Simulation summary

In3BN2As2 (Cm), constrained to the Ga3BN2As2 lattice
functional: PET-MAD-S 1.6 (machine-learned potential)
remark: without LO-TO splitting
maximum zone-center phonon frequency (no LO-TO splitting): 1010 cm-1

GdTa3O9 (C2/m)
functional: DFT-r2SCAN
remark: without LO-TO splitting
maximum zone-center phonon frequency (no LO-TO splitting): 921 cm-1

Y2Co2Te (P-6m2)
functional: DFT-PBEsol
remark: without LO-TO splitting
maximum zone-center phonon frequency (no LO-TO splitting): 235 cm-1

D022-Mn3Ga (I4/mmm), +2% [001] uniaxial strain
functional: DFT-r2SCAN
remark: without LO-TO splitting
maximum zone-center phonon frequency (no LO-TO splitting): 258 cm-1

La3Mn2O7 (I4/mmm)
functional: DFT-PBEsol
remark: doubtful; without LO-TO splitting
maximum zone-center phonon frequency (no LO-TO splitting): 668 cm-1

Rb2InBiI6 (R-3), -1.2% (11-20) biaxial strain
functional: DFT-r2SCAN
remark: without LO-TO splitting
maximum zone-center phonon frequency (no LO-TO splitting): 111 cm-1

Lu2Zr2S7 (Fd-3m)
functional: DFT-PBEsol
remark: without LO-TO splitting
maximum zone-center phonon frequency (no LO-TO splitting): 407 cm-1

ZrAu4 (I4/m)
functional: DFT-PBEsol
remark: without LO-TO splitting
maximum zone-center phonon frequency (no LO-TO splitting): 177 cm-1

BaSrAl4S4Se4 (C222), at a pressure of 6 GPa
functional: DFT-r2SCAN
remark: without LO-TO splitting
maximum zone-center phonon frequency (no LO-TO splitting): 516 cm-1

diplatinum silicide (I4/mmm), +1.2% (100) biaxial strain
functional: DFT-r2SCAN
remark: without LO-TO splitting
maximum zone-center phonon frequency (no LO-TO splitting): 326 cm-1

sodium lanthanum sulfide (R-3m)
functional: MACE-MPA-0 (machine-learned potential)
remark: without LO-TO splitting
maximum zone-center phonon frequency (no LO-TO splitting): 233 cm-1

CaLa2FeO6 (P-1)
functional: r²SCAN+U
remark: without LO-TO splitting
maximum zone-center phonon frequency (no LO-TO splitting): 674 cm-1